BaEr₂Se₄ (barium erbium selenide) [Pnma] / r2SCAN+rVV10 / vibrational entropy S_vib at T = 50 K: 39.9 J/(mol K) / vibrational entropy S_vib at T = 100 K: 114.1 J/(mol K) / vibrational entropy S_vib at T = 200 K: 219.1 J/(mol K) / vibrational entropy S_vib at T = 298 K: 285.6 J/(mol K) / vibrational entropy S_vib at T = 600 K: 405.3 J/(mol K) / vibrational entropy S_vib at T = 1000 K: 494.2 J/(mol K)
Sc5Ni2Te [I4/mcm] / r²SCAN / E_hull: 11 meV per atom / cohesive energy of the solid: 4.56 eV atom⁻¹ / density of states at the Fermi level: 0.58 per eV per atom / unenhanced Sommerfeld coefficient γ: 11.04 mJ/(mol K²) / density: 4.90 g/cm^3 / ΔEf with SOC: -0.589 eV atom⁻¹
nickel monoboride (NiB) [Pnma] / PBEsol+DMFT / electronic specific-heat coefficient γ: 2.076 mJ/(mol K²)
Zr-Fe-Ni compound Zr₂FeNi₃ [R3̄m] / r²SCAN / E_hull: 83 meV per atom / cohesive energy of the solid: 5.30 eV atom⁻¹ / density of states at the Fermi level: 0.94 per eV per atom / unenhanced Sommerfeld coefficient γ: 13.32 mJ/(mol K²) / density: 8.08 g/cm^3